According to DFT (r2SCAN), Cs3PO4 (Pnma) has an rms displacement of Cs along the a axis at 298 K of 0.141 Å, an RMS atomic displacement (Cs, b axis, 298 K) of 0.148 Å, an rms displacement of Cs along c at 298 K of 0.149 Å, an rms displacement of P along the a axis at 298 K of 0.109 Å, an RMS atomic displacement (P, b axis, 298 K) of 0.110 Å and an rms displacement of P along c at 298 K of 0.113 Å.
According to r²SCAN+rVV10 with HSE06 band edges, a P6_3/mmc ZrNi3 (0001)/P6_3/mmc WSe2 (0001) stack (remark: this method failed a lab check: a barrier's change between two metals on one substrate) has an electron Schottky barrier of 0.613 eV and a hole Schottky barrier of 0.802 eV.
According to r²SCAN+rVV10, TaTcOsGe (F-43m) has a bulk elastic modulus of 285 GPa.
At the DFT (r2SCAN) level, 2H-AgInO2 (P63/mmc) shows a m_n* parallel to the (001) plane of 0.37 mₑ and an effective electron mass in the c direction of 0.27 mₑ.
At the DFT (r2SCAN) level, 5H-CaAlSi (P-6m2) shows an rms displacement of Ca along c at 298 K of 0.095 Å, a root mean square atomic displacement (Ca, ⊥ c, 298 K) of 0.106 Å, an rms displacement of Al along c at 298 K of 0.191 Å, a root mean square atomic displacement (Al, ⊥ c, 298 K) of 0.080 Å, an rms displacement of Si along c at 298 K of 0.126 Å and a root mean square atomic displacement (Si, ⊥ c, 298 K) of 0.078 Å.
At the DFT (r2SCAN) level, Sr3Ni2Zn4 (C2/m) shows an unscreened plasma energy of the conduction electrons of 3.50 eV, a minimum unscreened plasma energy over polarizations of 2.35 eV, a lowest bulk plasmon energy of 10.49 eV, a localized surface plasmon resonance quality factor −ε_1/ε_2 at 633 nm of 0.58, a solar-weighted absorptance of an optically thick sample of 35 % and a visible transmittance T_vis at a film thickness of 10 nm of 34 %.
According to DFT (r2SCAN), LaFeCoC2 (I-4m2) has a principal component of the electric field gradient at the cobalt site of 1.76 ×10²¹ V/m², an EFG asymmetry parameter η at the Co site of 0.00, a magnitude of C_Q(Co) of 17.9 MHz, a position of the highest-frequency peak in the cobalt NQR spectrum of 3.84 MHz, a principal component of the electric field gradient at the carbon site of -0.51 ×10²¹ V/m² and an EFG asymmetry parameter η at the C site of 0.54.
According to hybrid DFT (HSE06), CaAgAs (I4/mmm) (on the lattice of CaLiAs) has a frequency of the lowest Γ-point optical mode (negative values denote imaginary frequencies) of 74.61 cm-1.
At the DFT (r2SCAN) level, the 121Sb Mössbauer spectrum of Li4TlSbO6 (C2) shows a δ(Sb) relative to InSb of 7.61 mm/s, an eQV_zz(Sb) of 0.30 mm/s, a principal component of the electric field gradient at the antimony site of -0.70 ×10²¹ V/m² and an EFG asymmetry parameter η at the Sb site of 0.41.
According to hybrid DFT (HSE06), the (101) surface of Hf5VRu4 (P4/mmm) (12.6 Å film) (remark: not the ground state; doubtful) has an electronic DOS in a window of about ±0.2 eV centered on the Fermi energy of 0.370 states/eV per atom.
At the r²SCAN with HSE06 band edges level, the H_i defect in LaBiCu2O2S2 (P4mm) (in the growth that favours it most) shows a formation energy ΔE_f with the Fermi level at the center of the bandgap of 1.18 eV.
According to r²SCAN+rVV10, I4/mmm WSi2(101) on Pm-3m LuPd(111) has a work of separation per unit area of 2.99 J m⁻², a shortest distance across the interface of 2.45 Å and a work function difference (WSi2 minus LuPd) of 1.27 eV.